Calculated properties

| crystal | space group | case | method | result |
|---|---|---|---|---|
| hexagonal Al2(HPO3)3 (aluminum phosphite) | #176 | temperature: 300 K | r2SCAN | median v_g of heat-carrying phonons along the κ_max direction 3.5 km s⁻¹; τ_median of heat carriers along the axis of largest κ 9.9 ps |
| tetragonal FeNi2RhN | #123 | - | r2SCAN | average interband ε₂ between 800 and 2500 nm 34 |
| tetragonal Ac2Au2Pb | #127 | - | r2SCAN | formation energy -0.9 eV atom⁻¹ |
| hexagonal V4ZnGeC2 | #187 | (11-20) face, 4.4-Å-thick slab | r²SCAN+rVV10 | density of states within about 0.2 eV of the Fermi energy 0.496 states/eV per atom |